rock-salt barium selenide in Fm-3m ((001) in-plane biaxial strain of +2%, no out-of-plane cell relaxation) was studied in SCAN, where its computed minimum direct energy gap equals 2.587 eV. When unstrained BaSe (NaCl structure, Fm-3m) is measured, the smallest direct gap is 3.66 eV (2 K, at X).